DFT results

| Compound | Symmetry | System | Method | Remark | Result |
|---|---|---|---|---|---|
| orthorhombic GeSe (100) grown on cubic PbSe (110), fit 3 | - | - | r²SCAN+rVV10 with HSE06 band edges | - | valence band offset (GeSe relative to PbSe) 0.0589 eV; conduction band offset (GeSe relative to PbSe) 1.08 eV |
| LaPd2Ag | R-3m | - | DFT (r2SCAN) | - | minimum Pd–Ag interatomic distance 2.73 Å; minimum La–Pd interatomic distance 2.94 Å |
| RbTl2PaSe4 | P2/m | - | r²SCAN + SOC | - | valence-band spin splitting 0.00 meV; k-linear spin-splitting coefficient of the valence band 0.00 eV Å; spin-splitting energy ΔE (CB) 0.00 meV; spin-splitting parameter α of the conduction band 0.00 eV Å |
| La4Ga2O | I4/mmm | - | DFT-PBEsol | - | lattice constant a 4.831 Å; unit cell dimension c 15.88 Å; volumetric mass density 6.373 g/cm³; nearest-neighbor distance averaged over all atoms 2.698 Å |
| SrBiPtO6 | P312 | - | DFT (r2SCAN) | - | DOS at EF 0.43 per eV per atom |
| Ta2VMn | P4/mmm | - | DFT (r2SCAN) | metallic, and in good metals electrons carry most of the heat | bulk/shear modulus ratio 1.91; longitudinal sound velocity 4.85 km s⁻¹; transverse sound velocity 2.70 km s⁻¹; mean acoustic wave velocity 3.00 km s⁻¹; TD 362 K; lower limit of lattice thermal conductivity 0.94 W m⁻¹ K⁻¹ |
| Li4CuNi3O8 | C2/m | - | r²SCAN+U | - | E_form -1.4 eV/atom |
| CsUOSe2 | P2_1/m | - | r²SCAN+rVV10 | - | Cs 5p electron count per atom (filled states) 6.0; centre of gravity of the occupied Cs 5p states with respect to the top of the valence band -7.70 eV; U 6d electron count per atom (filled states) 2.1; centre of gravity of the occupied U 6d states with respect to the top of the valence band -3.04 eV; U 5f electron count per atom (filled states) 2.7; centre of gravity of the occupied U 5f states with respect to the top of the valence band -1.25 eV |
| PON (phosphorus oxynitride) | I2_12_12_1 | - | DFT (r2SCAN) | - | electron effective mass along the b axis 0.66 mₑ; electron m* (∥ a) 0.83 mₑ; electron effective mass me* along the c direction 0.84 mₑ |
| Rb2MnGeS4 | Fddd | - | r²SCAN+rVV10 | - | electron m* (∥ a) 0.59 mₑ; electron effective mass along the b axis 0.81 mₑ; electron effective mass me* along the c direction 1.2 mₑ |
| Rb2PtS2 | Immm | - | r²SCAN+rVV10 | - | C44 16.8 GPa; C55 11.1 GPa; C66 31.4 GPa |
| Sc3Co2Al9 | Immm | - | DFT (r2SCAN) | - | volumetric mass density 3.62 g/cm³; formation energy ΔEcp relative to the most competing phases 101 meV atom⁻¹; cohesive energy 4.28 eV/atom; total DOS at the Fermi energy 0.23 per eV per atom |
| K3HoV2O8 | P-3m1 | (01-12) facet, terminated by O over KO | DFT (r2SCAN) | 4f levels left out | E − E_VBM of occupied surface states 0.47 eV; direction-averaged surface stress (tensile positive) 0.4 N/m |
| SrMg2FeH8 | P-3m1 | - | DFT (r2SCAN) | - | frequency of the highest phonon mode 1916 cm^-1; average phonon frequency 796 cm^-1; Debye temperature from the mean lattice vibrational frequency 1526 K; width of the largest phonon bandgap 530 cm^-1; zero-point energy 148.0 meV atom⁻¹; constant-volume specific heat capacity at 298 K 0.694 J g⁻¹ K⁻¹ |
| interphase boundary between Cu and Os | - | - | DFT (r2SCAN) | - | specific interface energy σ_int 1.27 J/m2; ideal work of adhesion 3.51 J/m2 |
| Li2ZrSe2S | Immm | - | DFT (r2SCAN) | - | a-axis hole effective mass 0.17 mₑ; hole effective mass along the b axis 0.82 mₑ; effective hole mass along the crystallographic c axis 1.1 mₑ |